r2SCAN+U predicts that monoclinic Li$_{7}$Fe$_{5}$O$_{12}$ (space group C2, no. 5) has an energy above the hull (EAH) of 16 meV atom⁻¹ and a density of 4.15 g/cc.